Calculated properties

At the HSE06 level, Ca2La4Ge2ON (I4/mmm) shows a V/N of 24 Å³/atom.
According to r2SCAN, NiZnGe (P4/nmm) has a Ge 4p orbital occupancy per atom of 3.4 and an E_F-referenced center of mass of the occupied Ge 4p partial DOS of -3.67 eV.
According to r2SCAN+rVV10 with HSE06 band edges, S on P's site in Sr3P4 (Fdd2) (site 16b at 0.09 0.17 0.99, in the growth that favours it most) has an energy of defect formation with the Fermi level at the gap centre of 1.19 eV.
According to r2SCAN+SOC, GaGeAsS (P3m1) (remark: The undoped crystal's own electrons and holes change the coefficient by 10 μV/K or more up to 10¹⁸ per cm³ at 900 K, and the second set's often at heavier doping and lower temperature too. Those values hang on the gap, and on giving electrons and holes the same relaxation time. r2SCAN usually makes a gap too narrow. HSE06 gives these bands a gap of 1.50 eV) has a thermoelectric power of the undoped crystal parallel to the a axis at 600 K of -779 uV/K, a thermoelectric power of the undoped crystal parallel to the a axis at 900 K of -542 uV/K, a Seebeck tensor component S_cc at 600 K without doping of 408 uV/K and a Seebeck tensor component S_cc at 900 K without doping of 292 uV/K.
At the HSE06 level, K2CeCu2S4 (C2/m) shows a calculated band-gap energy of 1.3 eV.
At the HSE06 level, Sc6PtSe2 (P-62m) shows an enthalpy of formation of -1.1 eV per atom.
At the r2SCAN+rVV10 level, Nb2NiSe2S4 (C2/m) (for T = 600 K) shows a frequency below which phonons contribute 50% of κ_L in 100 nm grains of 73 cm^-1 and a frequency below which phonons contribute 90% of κ_L in 100 nm grains of 190 cm^-1.
At the r2SCAN level, RaBe3O4 (P-62c) shows an effective mass of electrons of 0.43 m0.